Simulation summary

Q: What does r²SCAN give for the (001) face of CaSi2B2O8 (P-1) (terminated by O over 2 O)?
A: The surface energy σ is 1.20 J m-2.

Task: estimate the r²SCAN result for the (100) face of Sr2ZnMoO6 (I4/m) (terminated by O over O).
Answer: surface energy σ 0.97 J m-2

Q: What does r²SCAN give for the (11-20) face of Ag3Au2Sn (R32)?
A: The surface energy σ is 0.68 J m-2.

Q: What does r²SCAN give for the (112) face of Fe13Co2Rh5 (I4/mmm)?
A: The surface energy σ is 2.65 J m-2.